Formula  Space group  Case  Functional  Result
hexagonal barium manganite  P6$_{3}$cm  temperature: 300  Boltzmann equation in r2SCAN  mean fractional phonon linewidth ⟨Γ/ω⟩ at T = 300 K from r²SCAN 2.4 %; relative coherence contribution to the lattice thermal conductivity at 300 K (BTE, r2SCAN) 6.26 %
orthorhombic Pb$_{4}$Sn$_{2}$Ta$_{2}$O$_{13}$  C222$_{1}$  temperature: 300  Boltzmann equation in r2SCAN  mean fractional phonon linewidth ⟨Γ/ω⟩ at T = 300 K from r²SCAN 10.3 %